r2SCAN run on Li7Mg2 [P-31m, no. 162] finished: cell volume = 188.0 Å³, number of atoms in the cell = 9
r2SCAN+rVV10 run on BeZn7S5Se3 [P3m1, no. 156] finished: cell volume (16 atoms) = 317.1 Å³, volume per atom = 19.82 Å³